Formula & Space group & measured & Theory & Remark & Result \\
\hline
Ta3N4 & P21/m, #11 & - & DFT (r2SCAN) & - & D_calc 13.80 g/cm3; energy above the lowest-energy combination of other phases -8 meV/atom; cohesive energy E_c 7.46 eV/atom; N(E_F) 0.21 per eV per atom \\
Mn3Cr(PO4)4 & Pm, #6 & - & r2SCAN+U & - & D_calc 3.67 g/cm3 \\
Cu2VO3 & P-1, #2 & - & r2SCAN+U & - & D_calc 5.56 g/cm3; energy above the lowest-energy combination of other phases 38 meV/atom \\
YNi4Ge & Cmmm, #65 & - & DFT (r2SCAN) & - & D_calc 7.993 g/cm3; average nearest-neighbor distance 2.476 Å; a 5.004 Å; length of lattice vector b 8.292 Å; c 3.969 Å; mean bond length between the Ge site and its 8 nearest neighbours 2.417 Å \\
Ca3Pd15Bi2 & P-6m2, #187 & - & DFT (r2SCAN) & - & D_calc 10.38 g/cm3; energy above the lowest-energy combination of other phases 19 meV/atom; cohesive energy E_c 4.05 eV/atom; N(E_F) 0.41 per eV per atom \\
BeHgGe2P4 & I-4 & - & DFT (r2SCAN) & - & D_calc 5.015 g/cm3; average nearest-neighbor distance 2.281 Å; a 5.433 Å; c 10.74 Å; mean bond length between the Hg site and its 4 nearest neighbours 2.498 Å \\
Ti2WIn & P4/mmm, #123 & - & DFT (r2SCAN) & - & D_calc 9.41 g/cm3; energy above the lowest-energy combination of other phases -32 meV/atom; cohesive energy E_c 5.15 eV/atom; N(E_F) 0.60 per eV per atom \\
AgZn2InTe4 & I-42m & - & r2SCAN+rVV10 & - & D_calc 5.83 g/cm3; energy above the lowest-energy combination of other phases 10 meV/atom; cohesive energy E_c 2.80 eV/atom \\
CoNi2Ga2Ge & Amm2 & - & DFT (PBEsol) & - & D_calc 7.89 g/cm3; energy above the lowest-energy combination of other phases 14 meV/atom; N(E_F) 0.37 per eV per atom \\
glassy O-Na-Si (22.2 at.% Na and 22.2 at.% Si, balance O) & - & - & r2SCAN+rVV10 & a learned potential made the glass & volumetric mass density 2.48 g/cm3 \\
CoSi3 & P-3m1, #164 & - & DFT (r2SCAN) & - & D_calc 4.37 g/cm3; energy above the lowest-energy combination of other phases 95 meV/atom; cohesive energy E_c 4.89 eV/atom; N(E_F) 0.37 per eV per atom \\
La2Nb6W3Te3O36 & P-3m1, #164 & - & DFT (r2SCAN) & - & D_calc 5.59 g/cm3; cohesive energy E_c 5.93 eV/atom \\
Er3Co2Ge4 & C2/m, #12 & - & DFT (r2SCAN) & - & D_calc 9.23 g/cm3; energy above the lowest-energy combination of other phases 5 meV/atom; N(E_F) 0.46 per eV per atom \\
In4Sb2Se9 & Cm, #8 & - & r2SCAN+D3(BJ) & - & D_calc 5.999 g/cm3; average nearest-neighbor distance 2.708 Å; a 19.15 Å; length of lattice vector b 3.993 Å; c 13.23 Å; β angle of the conventional unit cell 129.3 ° \\
SrNi2Ge & P63/mmc, #194 & - & DFT (r2SCAN) & - & D_calc 6.07 g/cm3; energy above the lowest-energy combination of other phases -1 meV/atom; cohesive energy E_c 4.15 eV/atom; N(E_F) 0.55 per eV per atom \\
ThFe5Al7 & Imm2 & - & DFT (r2SCAN) & - & D_calc 6.00 g/cm3; energy above the lowest-energy combination of other phases 2 meV/atom; cohesive energy E_c 4.51 eV/atom; N(E_F) 0.42 per eV per atom \\
Ti8N & Fm-3m, #225 & - & DFT (r2SCAN) & - & D_calc 4.67 g/cm3; energy above the lowest-energy combination of other phases 79 meV/atom; cohesive energy E_c 5.10 eV/atom; N(E_F) 0.88 per eV per atom \\
C40 VSi2 & - & density = 4.71 g/cm³ (CrSi2 type, X-ray density) & DFT (r2SCAN) & - & D_calc 4.75 g/cm3; energy above the lowest-energy combination of other phases -115 meV/atom; cohesive energy E_c 5.13 eV/atom; N(E_F) 0.52 per eV per atom \\
Zn3CdSe4 & Amm2, #38 & - & hybrid DFT (HSE06) & - & D_calc 5.017 g/cm3; average nearest-neighbor distance 2.482 Å; a 4.117 Å; length of lattice vector b 9.889 Å; c 10.15 Å; mean bond length between the Se site and its 4 nearest neighbours 2.523 Å \\
MgV2Se4 & P21/m, #11 & - & r2SCAN+rVV10 & - & D_calc 5.22 g/cm3; energy above the lowest-energy combination of other phases 81 meV/atom; cohesive energy E_c 4.27 eV/atom; N(E_F) 0.25 per eV per atom \\
La3HgO2 & Immm, #71 & - & DFT (r2SCAN) & - & D_calc 7.70 g/cm3; energy above the lowest-energy combination of other phases 9 meV/atom; cohesive energy E_c 5.23 eV/atom; N(E_F) 0.56 per eV per atom \\
Hf6ScGaN & F-43m, #216 & - & DFT (r2SCAN) & - & D_calc 11.51 g/cm3; average nearest-neighbor distance 2.440 Å; a 8.846 Å; mean bond length between the Sc site and its 12 nearest neighbours 3.128 Å \\
AcMgAl3 & I-4m2, #119 & - & DFT (r2SCAN) & - & D_calc 4.67 g/cm3; energy above the lowest-energy combination of other phases -5 meV/atom; cohesive energy E_c 3.53 eV/atom; N(E_F) 0.31 per eV per atom \\
amorphous Si71Y13Al9Ti7 oxynitride with 5% N & - & - & a learned potential & - & mass density ρ_m 2.702 g/cm3; atomic number density 69.498 atoms/nm³; ⟨CN_cation⟩ 4.350 \\
amorphous W58Ni28N14 & - & - & DFT (r2SCAN) & a learned potential made the glass & material density 15.554 g/cm3; average coordination number 11.216; mean bond length 2.660 Å; formation energy relative to the pure elements 0.160 eV/atom \\
TiWN3 & C2/m, #12 & - & DFT (r2SCAN) & - & D_calc 9.26 g/cm3; cohesive energy E_c 6.43 eV/atom; N(E_F) 0.17 per eV per atom \\
CF4 & C2/c & - & r2SCAN+rVV10 & - & D_calc 2.46 g/cm3; energy above the lowest-energy combination of other phases -1145 meV/atom; cohesive energy E_c 4.29 eV/atom \\
Er2NCl2 & P-3m1, #164 & - & rev-vdW-DF2 & - & D_calc 7.08 g/cm3; energy above the lowest-energy combination of other phases -61 meV/atom; N(E_F) 0.23 per eV per atom \\
glassy Te-Ge (25 at.% Ge, balance Te) & - & - & r2SCAN+rVV10 & a learned potential made the glass & material density 5.431 g/cm3; Young's modulus 20.488 GPa; average coordination number 2.577; mean bond length 2.703 Å; formation energy relative to the pure elements 0.068 eV/atom \\
V6CN2 & P312 & - & DFT (r2SCAN) & - & D_calc 6.097 g/cm3; average nearest-neighbor distance 1.986 Å; a 4.917 Å; c 4.496 Å; mean bond length between the V site and its 3 nearest neighbours 1.993 Å \\
Pb6(Te2O6)(TeO3)2Br4 & C2/m, #12 & Pb6(Te2O6)(TeO3)2Br4 (monoclinic): density = 7.295 g/cm³ (single crystal, calculated from X-ray cell) & DFT (r2SCAN) & - & D_calc 7.19 g/cm3 \\
BeZn7S5Se3 & P3m1, #156 & - & DFT (r2SCAN) & - & D_calc 4.472 g/cm3; average nearest-neighbor distance 2.310 Å; a 3.839 Å; c 25.14 Å; mean bond length between the Be site and its 4 nearest neighbours 2.265 Å \\